DFT (r2SCAN) run on Cd3BeS4 [I-42m, no. 121] finished: mean atomic volume = 22.0 Å3/atom
r²SCAN+rVV10 run on SrLaGa3 [Cmcm, no. 63] finished: mean atomic volume = 26.2 Å3/atom
BEEF-vdW run on Hf3PtSe8 [P1, no. 1], P1 ordering (remark: doubtful: the gap is so narrow that the bands may be inverted) finished: harmonic mean of the directional hole effective masses = 0.439 mₑ
r²SCAN+rVV10 run on CsH2Br3 [C2/c, no. 15] finished: elastic modulus c46 = -0.7 GPa
DFT (r2SCAN) run on Ac3NpN4 [Pmn2_1, no. 31] finished: g(E_F) = 0.13 per eV per atom
DFT (r2SCAN) run on LiBa2Al(CN2)4 [P2_12_12_1, no. 19] finished: electric field gradient V_zz at Li = -0.038 ×10²¹ V/m², η of the EFG at Li = 0.96, magnitude of the Li quadrupole coupling constant = 0.037 MHz, highest Li NQR frequency = 0.021 MHz, electric field gradient V_zz at Al = -0.79 ×10²¹ V/m², η of the EFG at Al = 0.81
DFT (r2SCAN) run on ZnAlON [Pca2_1, no. 29] (remark: signs depend on the cell's orientation) finished: SHG tensor component d32 = -1.06 pm/V, SHG tensor component d31 = -0.40 pm/V, SHG tensor component d33 = -0.09 pm/V
r²SCAN+SOC run on CaNi2Pt [R-3m, no. 166] finished: MCA constant = 1.28 MJ/m³, spin magnetization μ₀M = 0.19 T
AM05 run on InGa6As5Sb2 [Imm2, no. 44], point defect V_As[0] (site 5 of 5), supercell size: 28 atoms, reference: pure elements (remark: doubtful: it includes the strain energy of another functional's geometry) finished: formation enthalpy = 2.76 eV
optB88-vdW run on SrCdAsI [R-3m, no. 166], ultrathin sheet, 1L finished: surface electron affinity = 5.02 eV
r²SCAN with HSE06 band edges run on Zn–F-terminated diamond (100) interface (remark: this method failed its lab check) finished: n-type barrier height = 1.26 eV, p-type barrier height = 4.04 eV
DFT (r2SCAN) run on Y2Ir2Ga [Immm, no. 71] finished: (ρλ)_max (worst transport axis) = 33.5 ×10⁻¹⁶ Ω m²
r²SCAN+rVV10 shifted to the HSE06 gap run on C26H22O10 [P-1] finished: RI (long-wavelength limit) = 1.73, optical permittivity ε_opt = 3.00, refractive index n (λ = 589 nm) = 1.78, long-wavelength Δn = 0.212, optical anisotropy Δn (589 nm) = 0.235, Abbe's number = 21
r²SCAN+rVV10 with HSE06 band edges run on C10H12La2O16 [P2_1/c, no. 14], point defect V_H, 4e site (0.3, 0.72, 0.01), in equilibrium with the decomposition products of the host finished: midgap formation energy = 1.14 eV
r²SCAN+U run on Li2FeV(PO4)2(OH)2 [P-1, no. 2] finished: electric field gradient V_zz at Li = 0.119 ×10²¹ V/m², η of the EFG at Li = 0.92, magnitude of the Li quadrupole coupling constant = 0.115 MHz, highest Li NQR frequency = 0.065 MHz, electric field gradient V_zz at Fe = 2.45 ×10²¹ V/m², η of the EFG at Fe = 0.62
r²SCAN+rVV10 run on La2InGaSe5 [Cmc2_1, no. 36] finished: energy above the ground-state hull = 115 meV atom⁻¹, cohesion energy = 4.56 eV per atom, D_calc = 5.63 g/cm^3
DFT (r2SCAN) run on Ag2W2O7 [P-1, no. 2] finished: Fröhlich coupling constant α for electrons = 3.08, electron-polaron binding energy E_b = 147 meV, hole–LO-phonon Fröhlich coupling α_h = 3.95, binding energy E_pol of a hole polaron = 197 meV, ⟨ħω_LO⟩ = 47 meV
r²SCAN+rVV10 run on Ag2GaTeSe4 [P1, no. 1] finished: interband ε_2 at 0.5 eV = 4.3, interband ε_2 at 0.75 eV = 14, interband ε_2 at 1 eV = 7.8, interband ε_2 at 1.25 eV = 3.2, interband ε_2 at 1.5 eV = 3.2, interband ε_2 at 2 eV = 6.6
DFT (PBEsol) run on Sc2Ni [Fd-3m, no. 227], point defect Co_Ni, substituted fraction x = 1/8 finished: ΔE_sub = 0.29 eV
DFT (r2SCAN) run on Rh3IrSn4 [Pm, no. 6] finished: interband ε_2 at 0.5 eV = 12, interband ε_2 at 0.75 eV = 9.2, interband ε_2 at 1 eV = 20, interband ε_2 at 1.25 eV = 28, interband ε_2 at 1.5 eV = 22, interband ε_2 at 2 eV = 17
r²SCAN+rVV10 with HSE06 band edges run on HfS2 (0001)/Sr2Ge (001) heterostructure finished: hole barrier from HfS2 into Sr2Ge = -1.48 eV, electron barrier from Sr2Ge into HfS2 = -0.413 eV
r²SCAN+rVV10 run on ordered Sn0.75Ge0.25Br2 [R-3m, no. 166] finished: bromine 4p occupation number per atom = 5.3, normalized first moment of the occupied Br 4p projected density of states about the VBM = -2.41 eV
DFT-LDA run on Ca2CdO3 [P-3m1, no. 164] finished: bulk elastic modulus = 147 GPa
HSE06+SOC run on InxAl1−xAs (x = 0.625)/HgxCd1−xS (x = 0.3125) heterostructure, (110) orientation, at the in-plane lattice constant of InP finished: hole barrier from In0.625Al0.375As into Hg0.3125Cd0.6875S = 0.925 eV, calculated band gap E_g of In0.625Al0.375As = 1.16 eV, calculated band gap E_g of Hg0.3125Cd0.6875S = 1.47 eV
DFT (PBEsol) run on K4OBrI [I4mm, no. 107] finished: lowest zone-center optical phonon frequency (negative if imaginary) = 41.56 1/cm
DFT (r2SCAN) run on LuWO4Cl [P-1], at 600 K finished: phonon frequency below which 50% of the heat is carried = 42 1/cm, phonon frequency below which 90% of the heat is carried = 270 1/cm
DFT (r2SCAN) run on Sr3As2 [R-3c, no. 167] finished: lowest zone-center optical phonon frequency (negative if imaginary) = 72.08 1/cm
r²SCAN+rVV10 run on AuSn (10-11)/Ag (110) interface, coincidence cell 4 finished: work of separation per unit area = 1.97 J m-2, shortest distance across the interface = 2.73 Å, V_CPD = 0.418 eV
DFT (r2SCAN) run on NbCo4In [F-43m, no. 216] finished: mean atomic volume = 13.3 Å3/atom
r²SCAN+rVV10 run on In2Bi [I4/mmm, no. 139] finished: In-5s N(E_F) per eV per In atom = 0.14, In-5p N(E_F) per eV per In atom = 0.28, Bi-6s N(E_F) per eV per Bi atom = 0.037, Bi-6p N(E_F) per eV per Bi atom = 0.55
r²SCAN+U run on Ba2YFeO5 [Cmc2_1, no. 36] finished: oxygen 2p occupation number per atom = 5.2, normalized first moment of the occupied O 2p projected density of states about the VBM = -1.43 eV
r²SCAN shifted to the HSE06 gap run on AlSnSbO6 [P-31c, no. 163] finished: RI (long-wavelength limit) = 1.91, optical permittivity ε_opt = 3.64, refractive index n (λ = 589 nm) = 1.94, long-wavelength Δn = 0.056, optical anisotropy Δn (589 nm) = 0.055, Abbe's number = 38